Simulation summary

Calculations on ordered Mg0.75Zn0.25O (space group Pm) with rigid-ion Morse (force field) yield a volume of 12.0 Å³/atom.
Calculations on NiS6F2 (space group C2/m) (T = 300 K) with r²SCAN+rVV10 yield a frequency below which heat is carried in 100 nm grains (50%) of 85 cm-1 and a frequency below which heat is carried in 100 nm grains (90%) of 164 cm-1.
With DFT-HSE06, we obtain for NpPa3Cs2O12 (space group R-3m) a calculated band gap of 2.72 eV.
Calculations on brookite TiO2 (space group Pbca) with DFT-r2SCAN yield an elastic constant (C11) of 316 GPa, an elastic constant (C12) of 177 GPa, an elastic constant (C13) of 153 GPa, an elastic constant (C22) of 313 GPa, an elastic constant (C23) of 165 GPa and an elastic constant (C33) of 323 GPa.
With r²SCAN+rVV10, we obtain for a SnS2(0001) (P-3m1)/HfO2(111) (Fm-3m) stack a work of separation of 0.45 J/m², a shortest distance across of 3.23 Å and an interface dipole of -0.57 eV.
With DFT-PBEsol, we obtain for Y2MoO2 (space group I4/mmm) a bulk modulus of 82 GPa.
Calculations on Zn8Ge4Si4SbP15 (space group P1) with r²SCANh yield a calculated band gap of 1.76 eV.
Calculations on holes in the valence band of barite-type potassium perchlorate with HSE06 + SOC (remark: The holes are so heavy that they may hop rather than move in bands, which the calculation assumes) yield a Seebeck coefficient at 900 K (doping 1e+18 per cm³) of 920 μV/K, a Seebeck coefficient at 900 K (doping 1e+19 per cm³) of 721 μV/K, a Seebeck coefficient at 900 K (doping 1e+20 per cm³) of 523 μV/K and a Seebeck coefficient at 900 K (doping 1e+21 per cm³) of 325 μV/K.
Calculations on electrons in La2(CN2)NCl (space group Cmmm) with HSE06 + SOC yield a Seebeck coefficient at 600 K (doping 1e+18 per cm³) of -587 μV/K, a Seebeck coefficient at 600 K (doping 1e+19 per cm³) of -390 μV/K, a Seebeck coefficient at 600 K (doping 1e+20 per cm³) of -210 μV/K and a Seebeck coefficient at 600 K (doping 1e+21 per cm³) of -86 μV/K.
With DFT-r2SCAN, we obtain for PaRbCs2F8 (space group I-4m2) an electrons per atom (filled shells, Pa 5f) of 1.3, a band centre from the valence band top (filled shells, Pa 5f) of -1.28 eV, an electrons per atom (filled shells, F 2p) of 5.5 and a band centre from the valence band top (filled shells, F 2p) of -1.11 eV.
Calculations on Ga3In2Pd (space group P6_3/mmc) with DFT-r2SCAN yield a permittivity at 633 nm (ε1) of -36 and a permittivity at 633 nm (ε2) of 27.
With DFT-r2SCAN, we obtain for Cu5YBa2S6 (space group C2/m) a bulk modulus of 62 GPa.
With DFT-r2SCAN, we obtain for Cu7O7AsF5 (space group Fdd2) a shear modulus of 41 GPa and a Young's modulus of 111 GPa.
With HSE06 + SOC, we obtain for n-type carriers in TaLi5O5 (space group C2/m) a Seebeck coefficient at 900 K (doping 1e+18 per cm³) of -764 μV/K, a Seebeck coefficient at 900 K (doping 1e+19 per cm³) of -566 μV/K, a Seebeck coefficient at 900 K (doping 1e+20 per cm³) of -368 μV/K and a Seebeck coefficient at 900 K (doping 1e+21 per cm³) of -175 μV/K.
Calculations on Al2Fe9V (space group P4/mmm) with DFT-r2SCAN yield a quadrupole coupling size (Al) of 0.605 MHz and a highest NQR line (Al) of 0.182 MHz.
Calculations on FeZnCa2Si4O12 (space group C2) with r²SCAN+U yield a mean Bader charge (Ca) of 1.64 e, a mean Bader charge (Zn) of 1.43 e, a mean Bader charge (Fe) of 1.52 e, a mean Bader charge (Si) of 3.32 e and a mean Bader charge (O) of -1.62 e.
With r²SCAN+rVV10, we obtain for ScCuRbSe3 (space group Cmcm) an absorption of a small sphere in water (400 to 700 nm) of 6.3 μm²/μm³ and an absorption of a small sphere in water (700 to 1350 nm) of 16 μm²/μm³.
Calculations on Ga12AgLa4 (space group Im-3m) with DFT-r2SCAN yield a shear modulus of 45.6 GPa, a Young's modulus of 113 GPa, a Poisson ratio of 0.23, a density of 6.94 g/cm³, a hydrostatic bulk modulus of 70.6 GPa and a universal anisotropy index of 0.18.
With DFT-r2SCAN, we obtain for Ti6AlAs2 (space group P-62m) a field gradient Vzz (Al) of -1.20 ×10²¹ V/m², a field gradient's asymmetry (Al) of 0.00, a quadrupole coupling size (Al) of 4.27 MHz, a highest NQR line (Al) of 1.28 MHz, a field gradient Vzz (As) of 3.65 ×10²¹ V/m² and a field gradient's asymmetry (As) of 0.00.
Calculations on pyrochlore Tc2Sm2O7 with DFT-r2SCAN yield a largest spin moment within a sphere without 4f moments of 1.70 μB and a best other order less best altermagnet of -6.5 meV per magnetic atom.
With HSEsol, we obtain for Hg3ZnS3Te (space group Pmn2_1) a volume of 25.4 Å³/atom.
With r²SCAN+rVV10, we obtain for a dilute Ca solute in orthorhombic PdSe2 (space group Pbca) (remark: it replaces Pd) a heat of solution at saturation of 1.48 eV and a change of volume of 9.5 Å³ per solute atom.
With DFT-r2SCAN, we obtain for SnO (tin monoxide) (space group P2_12_12_1) a nearest neighbours (Sn–O) of 2.08 Å.
Calculations on Ir2La3 (space group R-3c) with DFT-r2SCAN yield a states at the Fermi level per eV per atom of its element (La 5d) of 0.40, a states at the Fermi level per eV per atom of its element (La 4f) of 0.044 and a states at the Fermi level per eV per atom of its element (Ir 5d) of 0.12.